{"formula": "SrCa3S4", "sg": "R-3m", "xc": "DFT-LDA", "volume of the unit cell (hexagonal axes, 24 atoms) [Å³]": 543.8}
{"formula": "trigonal ZnCdO2", "sg": "P3m1, trigonal", "xc": "DFT (PBE)", "volume of the unit cell [Å³]": 57.98, "number of formula units Z": 1}
{"formula": "IrCu4Al2", "sg": "R-3m", "xc": "SevenNet-0 (machine-learned potential)", "volume of the unit cell (hexagonal axes) [Å³]": 280.4, "number of formula units Z": 3, "volume per atom [Å³]": 13.35}
{"formula": "orthorhombic sulfur (S)", "sg": "Pnnm, orthorhombic", "xc": "rev-vdW-DF2", "volume of the unit cell (24 atoms) [Å³]": 605.8}
{"formula": "trigonal HgMn3Se2Te2", "sg": "P3m1, trigonal", "xc": "HSE12", "remark": "not the ground state", "volume of the unit cell (Z = 1) [Å³]": 241.6}
{"formula": "tetragonal GaInCu2Te4", "sg": "I-4, tetragonal", "xc": "DFT (PBE)", "volume of the unit cell [Å³]": 476.0, "number of formula units Z": 2, "volume per atom [Å³]": 29.75}
{"formula": "δ3-molybdenum mononitride", "xc": "hybrid DFT (HSE06)", "volume of the unit cell (Z = 8) [Å³]": 157.2}
{"formula": "hexagonal Mg3SeTe2", "sg": "P6_3mc, hexagonal", "xc": "MACE-MPA-0 (machine-learned potential)", "volume of the unit cell (Z = 2) [Å³]": 383.7, "volume per atom [Å³]": 31.97}
{"formula": "hexagonal Ti2NSb", "sg": "P6_3/mmc, hexagonal", "xc": "PET-OMat-S (machine-learned potential)", "volume of the unit cell (Z = 2) [Å³]": 117.5}
{"formula": "orthorhombic B2Al2P3Sb", "sg": "Amm2, orthorhombic", "xc": "PET-OMAD-S+D3(BJ) (machine-learned potential)", "volume of the unit cell [Å³]": 268.0, "number of atoms in the cell": 16}
{"formula": "monoclinic NiPt2CoSi4", "sg": "Pm, monoclinic", "xc": "DFT (r2SCAN)", "volume of the unit cell [Å³]": 107.0, "number of atoms in the cell": 8}
{"formula": "triclinic GaInB2As4", "sg": "P1, triclinic", "xc": "DFT (r2SCAN)", "volume of the unit cell [Å³]": 151.7, "number of formula units Z": 1, "volume per atom [Å³]": 18.96}
{"formula": "hexagonal nitinol (TiNi)", "sg": "P-6m2, hexagonal", "xc": "DFT (PBE)", "volume of the unit cell [Å³]": 27.58, "number of atoms in the cell": 2}
{"formula": "monoclinic Zn4MgCdO6", "sg": "Cm, monoclinic", "xc": "DFT (r2SCAN)", "volume of the unit cell [Å³]": 301.3, "number of atoms in the cell": 24}
{"formula": "tetragonal LiCsS", "sg": "P4/nmm, tetragonal", "xc": "r²SCANh", "volume of the unit cell [Å³]": 156.2, "number of formula units Z": 2}
{"formula": "Sr6As3P", "sg": "Cm", "xc": "PET-MAD-S 1.6 (machine-learned potential)", "remark": "doubtful: it relaxed to a cell whose proportions differ from the given one's by over 8%", "volume of the unit cell [Å³]": 659.5, "number of atoms in the cell": 20}
{"formula": "GeBrF3", "sg": "Cmc21", "xc": "HSE06+D3", "volume of the unit cell [Å³]": 434.6, "number of formula units Z": 4}
{"formula": "orthorhombic Mo2ZrWSe8", "sg": "Pmm2, orthorhombic", "xc": "rev-vdW-DF2", "volume of the unit cell (Z = 1) [Å³]": 257.3}
{"formula": "rhombohedral Ga4GeSiS4", "sg": "R3m, rhombohedral", "xc": "r²SCAN+D4", "volume of the unit cell (hexagonal axes, 30 atoms) [Å³]": 650.4}
{"formula": "RbKS", "sg": "P4/nmm", "xc": "DFT (PBEsol)", "volume of the unit cell [Å³]": 194.5, "number of atoms in the cell": 6, "volume per atom [Å³]": 32.41}
{"formula": "tetragonal Bi4ScZr3Cd4", "sg": "I-42m, tetragonal", "xc": "BEEF-vdW", "volume of the unit cell [Å³]": 636.8, "number of formula units Z": 2}
{"formula": "cubic trizinc diantimonide (Zn3Sb2)", "sg": "Pn-3m, cubic", "xc": "DFT (PBEsol)", "volume of the unit cell [Å³]": 243.7, "number of formula units Z": 2}
{"formula": "rhombohedral Zn2PdBa", "sg": "R-3m, rhombohedral", "xc": "DFT (r2SCAN)", "volume of the unit cell (hexagonal axes, Z = 3) [Å³]": 289.4}
{"formula": "triclinic Hf3Er4O12", "sg": "P-1, triclinic", "xc": "DFT (r2SCAN)", "volume of the unit cell [Å³]": 243.4, "number of formula units Z": 1}
{"formula": "NiAs-type beryllium telluride", "xc": "r²SCAN+D3(BJ)", "volume of the unit cell (Z = 2) [Å³]": 75.65}
{"formula": "cubic FeCrSi", "sg": "F-43m, cubic", "xc": "DFT (PBEsol)", "volume of the unit cell [Å³]": 148.4, "number of atoms in the cell": 12, "volume per atom [Å³]": 12.36}
{"formula": "rhombohedral LiNaRbAs", "sg": "R3m, rhombohedral", "xc": "hybrid DFT (HSE06)", "volume of the unit cell (hexagonal axes) [Å³]": 365.7, "number of atoms in the cell": 12}
{"formula": "trigonal NaSbSe2", "sg": "P3_112, trigonal", "xc": "r²SCAN+rVV10", "volume of the unit cell [Å³]": 915.8, "number of atoms in the cell": 36, "volume per atom [Å³]": 25.44}
{"formula": "tetragonal Cd2RuHf3", "sg": "P4/mmm, tetragonal", "xc": "vdW-DF", "volume of the unit cell (Z = 1) [Å³]": 123.2}
{"formula": "monoclinic strontium gallate (SrGa2O4)", "sg": "P2_1, monoclinic", "xc": "DFT (PBEsol)", "volume of the unit cell [Å³]": 401.6, "number of formula units Z": 4}
{"formula": "monoclinic PbHgBa", "sg": "C2/m, monoclinic", "xc": "DFT (PBEsol)", "volume of the unit cell [Å³]": 382.9, "number of atoms in the cell": 12}
{"formula": "K2O2", "sg": "Cmce", "xc": "r²SCAN+D4", "volume of the unit cell (16 atoms) [Å³]": 298.1}